Simulation summary

Task: estimate the DFT-r2SCAN result for Na3GaSn3S8 (R-3m).
Answer: energy above hull (E_hull) 87 meV atom⁻¹, cohesive energy E_c 3.43 eV per atom, N(E_F) 0.26 per eV per atom, γ_band 9.3 mJ/(mol K²), mass per unit volume 3.74 g/cm^3 and formation energy with SOC -0.792 eV per atom

Q: What does r²SCAN+rVV10 give for Ba2Zn2Sb3 (C2/m)?
A: The energy above hull (E_hull) is 20 meV atom⁻¹, the cohesive energy E_c is 3.13 eV per atom, the N(E_F) is 0.02 per eV per atom, the γ_band is 0.35 mJ/(mol K²), the mass per unit volume is 5.84 g/cm^3 and the formation energy with SOC is -0.820 eV per atom.

Q: What does DFT-r2SCAN give for Ti2MnFe (Fm-3m)?
A: The energy above hull (E_hull) is 24 meV atom⁻¹, the cohesive energy E_c is 4.47 eV per atom, the N(E_F) is 1.01 per eV per atom, the γ_band is 9.52 mJ/(mol K²) and the mass per unit volume is 6.09 g/cm^3.

Q: What does DFT-r2SCAN give for AcRePO (P4/nmm)?
A: The energy above hull (E_hull) is 17 meV atom⁻¹, the cohesive energy E_c is 6.24 eV per atom, the N(E_F) is 0.33 per eV per atom, the γ_band is 3.12 mJ/(mol K²), the mass per unit volume is 10.14 g/cm^3 and the formation energy with SOC is -1.905 eV per atom.

Task: estimate the r²SCAN+rVV10 result for Rb3Pu3SnTe8 (R-3m).
Answer: energy above hull (E_hull) 55 meV atom⁻¹, cohesive energy E_c 3.63 eV per atom, N(E_F) 0.63 per eV per atom, γ_band 22.1 mJ/(mol K²), mass per unit volume 5.89 g/cm^3 and formation energy with SOC -1.144 eV per atom

Q: What does DFT-r2SCAN give for La5Sc4Si4 (I4/m)?
A: The energy above hull (E_hull) is 60 meV atom⁻¹, the cohesive energy E_c is 4.77 eV per atom, the N(E_F) is 0.52 per eV per atom, the γ_band is 16.1 mJ/(mol K²) and the mass per unit volume is 4.74 g/cm^3.

Task: estimate the DFT-r2SCAN result for TiRhSn (P-62m).
Answer: energy above hull (E_hull) 81 meV atom⁻¹, cohesive energy E_c 5.08 eV per atom, N(E_F) 0.34 per eV per atom, γ_band 2.43 mJ/(mol K²), mass per unit volume 8.77 g/cm^3 and formation energy with SOC -0.618 eV per atom

Q: What does DFT-r2SCAN give for CoNi14Ga (Amm2)?
A: The energy above hull (E_hull) is 42 meV atom⁻¹, the cohesive energy E_c is 4.57 eV per atom, the N(E_F) is 1.11 per eV per atom, the γ_band is 41.9 mJ/(mol K²) and the mass per unit volume is 9.23 g/cm^3.

Task: estimate the DFT-r2SCAN result for Ti8RhBi2 (C2/m).
Answer: energy above hull (E_hull) 92 meV atom⁻¹, cohesive energy E_c 4.54 eV per atom, N(E_F) 0.73 per eV per atom, γ_band 18.9 mJ/(mol K²), mass per unit volume 7.58 g/cm^3 and formation energy with SOC -0.203 eV per atom

Q: What does DFT-r2SCAN give for Y11Au4In9 (Cmmm)?
A: The energy above hull (E_hull) is 0.0 meV atom⁻¹, the cohesive energy E_c is 4.12 eV per atom, the N(E_F) is 0.51 per eV per atom, the γ_band is 28.8 mJ/(mol K²), the mass per unit volume is 7.69 g/cm^3 and the formation energy with SOC is -0.775 eV per atom.

Q: What does DFT-r2SCAN give for TiTaPd6 (P4/mmm)?
A: The energy above hull (E_hull) is 73 meV atom⁻¹, the cohesive energy E_c is 5.15 eV per atom, the N(E_F) is 0.74 per eV per atom, the γ_band is 13.84 mJ/(mol K²), the mass per unit volume is 11.95 g/cm^3 and the formation energy with SOC is -0.497 eV per atom.

Task: estimate the DFT-r2SCAN result for Y2Ru5B4 (Fmmm).
Answer: energy above hull (E_hull) 24 meV atom⁻¹, cohesive energy E_c 6.40 eV per atom, N(E_F) 0.61 per eV per atom, γ_band 15.8 mJ/(mol K²) and mass per unit volume 8.04 g/cm^3

Q: What does DFT-r2SCAN give for Nb2Ni4Zn3 (P-3m1)?
A: The energy above hull (E_hull) is 83 meV atom⁻¹, the cohesive energy E_c is 4.16 eV per atom, the N(E_F) is 0.72 per eV per atom, the γ_band is 15.21 mJ/(mol K²) and the mass per unit volume is 8.74 g/cm^3.

Task: estimate the DFT-r2SCAN result for Sc2Pd3 (Cmcm).
Answer: energy above hull (E_hull) 32 meV atom⁻¹, cohesive energy E_c 4.96 eV per atom, N(E_F) 0.52 per eV per atom, γ_band 6.10 mJ/(mol K²) and mass per unit volume 7.94 g/cm^3

Q: What does r²SCAN+rVV10 give for Y4Bi2SbSe (P2/m)?
A: The energy above hull (E_hull) is 13 meV atom⁻¹, the cohesive energy E_c is 4.92 eV per atom, the N(E_F) is 0.26 per eV per atom, the γ_band is 4.88 mJ/(mol K²), the mass per unit volume is 7.00 g/cm^3 and the formation energy with SOC is -1.416 eV per atom.

Task: estimate the DFT-r2SCAN result for Au5Zn3 (Cmmm).
Answer: energy above hull (E_hull) 11 meV atom⁻¹, cohesive energy E_c 2.87 eV per atom, N(E_F) 0.25 per eV per atom, γ_band 4.64 mJ/(mol K²), mass per unit volume 15.14 g/cm^3 and formation energy with SOC -0.190 eV per atom